Computed values

Calculations on ordered InP₀.₂₅As₀.₇₅ [R3m, no. 160] with GFN1-xTB (tight binding) yield a cell volume (hexagonal axes, 24 atoms) of 664.0 Å³. With revPBE, we obtain for Cu₃PS₄ [Pmn2₁, no. 31] a volume of the conventional unit cell (Z = 2) of 289.4 Å³. Calculations on BeBrCl [Ima2] with PET-OMAD-S+D3(BJ) (machine-learned potential) yield a unit cell volume (Z = 4) of 272.8 Å³. Calculations on AsGa₂N [P3m1, no. 156] with SCAN yield a unit cell volume of 66.66 Å³ and a number of formula units Z of 1. Calculations on the cesium lithium tungsten oxide CsLiWO₄ [Cc, no. 9] with r2SCAN meta-GGA yield a unit cell volume of 575.7 Å³ and a number of atoms in the cell of 28. With PBE+D3(BJ), we obtain for the tantalum sulfide TaS₂ [R3̄m, no. 166] a unit cell volume (hexagonal axes) of 171.2 Å³, a number of formula units Z of 3 and a volume per atom of 19.02 Å³. With DFT (PBEsol), we obtain for V2SiAs2S2 [P-6m2] a unit cell volume of 121.3 Å³ and a number of formula units Z of 1. Calculations on the barium zirconium phosphide BaZrP₂ [R3̄m, no. 166] with GAM yield a unit-cell volume (hexagonal axes) of 300.9 Å³, a number of atoms in the cell of 12 and a volume per atom of 25.08 Å³. With DFT (PBEsol), we obtain for ordered Zr₀.₂₅Ti₁.₇₅N [Cm, no. 8] a unit-cell volume of 300.6 Å³ and a number of atoms in the cell of 24. Calculations on the scandium tungsten oxide Sc₂WO₅ [P2₁/c, no. 14] with r2SCAN meta-GGA yield a volume of the conventional unit cell of 363.8 Å³ and a number of atoms in the cell of 32. Calculations on MgSc5Cu3Ni3 [Imm2] with r2SCAN meta-GGA yield a volume of the conventional unit cell (Z = 2) of 384.2 Å³. Calculations on BaNiRuGe2 [I-4m2] with r2SCAN meta-GGA yield a unit cell volume of 208.0 Å³ and a number of atoms in the cell of 10. With r2SCAN meta-GGA, we obtain for the terbium palladium platinum boride TbPd₂PtB [P4mm, no. 99] a unit-cell volume (5 atoms) of 78.70 Å³. Calculations on the Mg-In-Bi compound MgIn₄Bi₂ [Cmmm, no. 65] with r2SCAN+rVV10 yield a volume of the unit cell (Z = 2) of 392.3 Å³ and a volume per atom of 28.02 Å³. With r2SCAN meta-GGA, we obtain for the W-Re-Mo-Sn compound W₄ReMo₃Sn₄ [Amm2, no. 38] a unit-cell volume (24 atoms) of 445.1 Å³. With r2SCAN meta-GGA, we obtain for LiAu3Ga [P21/m] a unit cell volume of 169.3 Å³, a number of formula units Z of 2 and a volume per atom of 16.93 Å³. With PET-OMAD-S (machine-learned potential), we obtain for AsB₂N [P4̄m2, no. 115] a cell volume of 38.00 Å³ and a number of formula units Z of 1. With DFT-LDA, we obtain for ordered Mg₀.₅Zn₀.₅O [Cmmm, no. 65] a volume of the conventional unit cell of 192.8 Å³ and a number of atoms in the cell of 16. Calculations on anhydrous copper nitroprusside (C₅CuFeN₆O) with r2SCAN+rVV10 yield a conventional cell volume of 541.5 Å³ and a number of formula units Z of 2. Calculations on AlB₅N₅P [P3m1, no. 156] with GFN1-xTB (tight binding) yield a unit cell volume (Z = 1) of 117.5 Å³. Calculations on the silver gallium aluminum oxide Ag₂GaAlO₄ [P3̄m1, no. 164] with r2SCAN meta-GGA yield a cell volume V of 91.92 Å³ and a number of atoms in the cell of 8. With PET-OMAD-S+D3(BJ) (machine-learned potential), we obtain for the scandium silver indium oxide ScAg₂InO₄ [P3̄m1, no. 164] a unit cell volume of 110.2 Å³, a number of atoms in the cell of 8 and a volume per atom of 13.78 Å³. Calculations on the Mg-Ag-Al compound MgAg₆Al [P4/mmm, no. 123] with DFT (PBEsol) yield a unit-cell volume of 132.7 Å³ and a number of formula units Z of 1. Calculations on the Ca-Ir-Be-Zn compound CaIr₄Be₂Zn₂ [I4/mmm, no. 139] with r2SCAN meta-GGA yield a volume of the unit cell (18 atoms) of 261.5 Å³.